Computed values

DFT-r2SCAN run on orthorhombic Y2MgCo2 in Cmmm, No. 65 finished: average Bader charge of Y = 1.46 e, average Bader charge of Mg = 0.15 e, average Bader charge of Co = -1.53 e
r2SCAN+U run on triclinic CaCo3V4O12 in P1, No. 1 finished: average Bader charge of Ca = 1.61 e, average Bader charge of Co = 1.42 e, average Bader charge of V = 2.21 e, average Bader charge of O = -1.22 e
DFT-r2SCAN run on ScGa3Al2 in Cmmm finished: average Bader charge of Sc = 1.37 e, average Bader charge of Ga = -0.77 e, average Bader charge of Al = 0.46 e
r2SCAN+U+rVV10 run on monoclinic BaMnCl6 in C2/c, No. 15 finished: average Bader charge of Ba = 1.63 e, average Bader charge of Mn = 1.66 e, average Bader charge of Cl = -0.55 e
r2SCAN+rVV10 run on monoclinic NaAgBiCl5 in C2/c, No. 15 finished: average Bader charge of Na = 0.89 e, average Bader charge of Ag = 0.61 e, average Bader charge of Bi = 1.75 e, average Bader charge of Cl = -0.65 e
DFT-r2SCAN run on monoclinic CsH2PO4 in P2_1/c, No. 14 finished: average Bader charge of Cs = 0.92 e, average Bader charge of H = 0.67 e, average Bader charge of P = 3.87 e, average Bader charge of O = -1.53 e
DFT-r2SCAN run on NaTaS3 in C2/c finished: average Bader charge of Na = 0.87 e, average Bader charge of Ta = 2.24 e, average Bader charge of S = -1.04 e
DFT-r2SCAN run on tetragonal RuAgZn in P4/nmm, No. 129 finished: average Bader charge of Ru = -0.15 e, average Bader charge of Ag = -0.11 e, average Bader charge of Zn = 0.26 e
DFT-r2SCAN run on hexagonal Zr5Pb3O in P6_3/mcm, No. 193 finished: average Bader charge of Zr = 1.24 e, average Bader charge of Pb = -1.57 e, average Bader charge of O = -1.47 e
DFT-r2SCAN run on tetragonal CaLaPd5Ge2 in P4/mmm, No. 123 finished: average Bader charge of Ca = 1.46 e, average Bader charge of La = 1.50 e, average Bader charge of Pd = -0.57 e, average Bader charge of Ge = -0.06 e
DFT-r2SCAN run on triclinic Ba2Cr5S10 in P-1, No. 2 finished: average Bader charge of Ba = 1.56 e, average Bader charge of Cr = 1.39 e, average Bader charge of S = -1.01 e
r2SCAN+rVV10 run on monoclinic C8H6N2S3 in P2_1/c, No. 14 finished: average Bader charge of C = 0.07 e, average Bader charge of H = 0.27 e, average Bader charge of N = -1.32 e, average Bader charge of S = 0.15 e
DFT-r2SCAN run on orthorhombic LaNiIn3 in Pnma, No. 62 finished: average Bader charge of La = 1.33 e, average Bader charge of Ni = -0.62 e, average Bader charge of In = -0.24 e
DFT-r2SCAN run on orthorhombic Ca2Cu3Zn in Fmmm, No. 69 finished: average Bader charge of Ca = 1.39 e, average Bader charge of Cu = -0.75 e, average Bader charge of Zn = -0.53 e
DFT-r2SCAN run on rhombohedral Rb2SnTe3O12 in R-3m, No. 166 finished: average Bader charge of Rb = 0.92 e, average Bader charge of Sn = 2.67 e, average Bader charge of Te = 3.52 e, average Bader charge of O = -1.25 e
r2SCAN+rVV10 run on orthorhombic Ba2BiSbSe5 in Cmc2_1, No. 36 finished: average Bader charge of Ba = 1.46 e, average Bader charge of Bi = 1.14 e, average Bader charge of Sb = 0.94 e, average Bader charge of Se = -1.00 e
DFT-r2SCAN run on trigonal BaMgAg2In2 in P-3m1, No. 164 finished: average Bader charge of Ba = 1.27 e, average Bader charge of Mg = 1.53 e, average Bader charge of Ag = -0.99 e, average Bader charge of In = -0.41 e
DFT-r2SCAN run on cubic ScIr7 in Fm-3m, No. 225 finished: average Bader charge of Sc = 1.63 e, average Bader charge of Ir = -0.23 e
DFT-r2SCAN run on tetragonal Ca4SnS5 in I4/mmm, No. 139 finished: average Bader charge of Ca = 1.52 e, average Bader charge of Sn = 1.05 e, average Bader charge of S = -1.43 e
r2SCAN+rVV10 run on hexagonal In12Sn2Bi7 in P-6, No. 174 finished: average Bader charge of In = 0.09 e, average Bader charge of Sn = 0.14 e, average Bader charge of Bi = -0.20 e
DFT-r2SCAN run on orthorhombic Sr3Ga2Si in Pnma, No. 62 finished: average Bader charge of Sr = 1.28 e, average Bader charge of Ga = -1.30 e, average Bader charge of Si = -1.22 e
DFT-r2SCAN run on monoclinic CaAg2GaF8 in P2/m, No. 10 finished: average Bader charge of Ag = 1.07 e, average Bader charge of Ca = 1.70 e, average Bader charge of Ga = 2.20 e, average Bader charge of F = -0.75 e
DFT-r2SCAN run on CaCu2Zn4 in I4/mmm finished: average Bader charge of Ca = 1.31 e, average Bader charge of Cu = -0.22 e, average Bader charge of Zn = -0.22 e
r2SCAN+U run on monoclinic Ba2Ce2O5 in C2/m, No. 12 finished: average Bader charge of Ba = 1.50 e, average Bader charge of Ce = 2.05 e, average Bader charge of O = -1.42 e
DFT-r2SCAN run on rhombohedral Na4ScRh3O8 in R-3m, No. 166 finished: average Bader charge of Na = 0.87 e, average Bader charge of Sc = 2.06 e, average Bader charge of Rh = 1.28 e, average Bader charge of O = -1.17 e
DFT-r2SCAN run on orthorhombic Mg3Sn2O7 in Cmc2_1, No. 36 finished: average Bader charge of Mg = 1.76 e, average Bader charge of Sn = 2.56 e, average Bader charge of O = -1.48 e
DFT-r2SCAN run on monoclinic Ca8Au2Sn in C2/m, No. 12 finished: average Bader charge of Ca = 1.19 e, average Bader charge of Au = -3.32 e, average Bader charge of Sn = -2.85 e
r2SCAN+rVV10 run on monoclinic Ba6AsP2N in P2_1/c, No. 14 finished: average Bader charge of Ba = 1.25 e, average Bader charge of As = -1.83 e, average Bader charge of P = -1.89 e, average Bader charge of N = -1.88 e
DFT-r2SCAN run on tetragonal WPt5Zn4 in P4/mmm, No. 123 finished: average Bader charge of W = 1.00 e, average Bader charge of Pt = -0.71 e, average Bader charge of Zn = 0.64 e
DFT-r2SCAN run on triclinic BaYMgNbO6 in P1, No. 1 finished: average Bader charge of Ba = 1.55 e, average Bader charge of Y = 2.24 e, average Bader charge of Mg = 1.76 e, average Bader charge of Nb = 2.81 e, average Bader charge of O = -1.39 e
DFT-r2SCAN run on orthorhombic CaPdO3 in Pnma, No. 62 finished: average Bader charge of Ca = 1.60 e, average Bader charge of Pd = 1.47 e, average Bader charge of O = -1.02 e
DFT-r2SCAN run on tetragonal Y2RhPt9 in P4/mmm, No. 123 finished: average Bader charge of Y = 1.80 e, average Bader charge of Rh = 0.33 e, average Bader charge of Pt = -0.44 e